Calculated properties

GGA-PBE gives a two-dimensional crystal of Bi₂SbAs₃Se₂Te₇ a mean nearest-neighbor separation of 2.864 Å, a thickness excluding van der Waals radii of 7.318 Å, an a of 4.171 Å, a lattice parameter b of 21.93 Å, an average distance from Sb to its 6 nearest neighbors of 3.032 Å and an average distance from As to its 6 nearest neighbors of 2.932 Å.
DD-r2SCANH with spin-orbit coupling predicts that CaTlF₃ (Pnma) has a theoretical energy gap of 6.86 eV.
r2SCAN+D4 predicts that BiIrTe (P213) has a volume of 23.4 Å3/atom.
In the lab, KPbPS4 (orthorhombic) shows a density of 3.665 g/cm³ (single crystal, calculated from lattice parameters, X-ray). r2SCAN+rVV10 predicts that KPbPS4 (Pnma) has a calculated density of 3.77 g/cm^3, a formation energy with respect to competing phases of -30 meV atom⁻¹ and an E_coh of 3.66 eV atom⁻¹.